Simulation summary

GaIrTiZn (space group F-43m)
functional: r2SCAN meta-GGA
E_f: -0.6 eV per atom

Ba8O2Pt (space group C2/m)
functional: r2SCAN+rVV10
volume magnetization μ0M: 0.011 T
spin polarization P at the Fermi energy: -7 %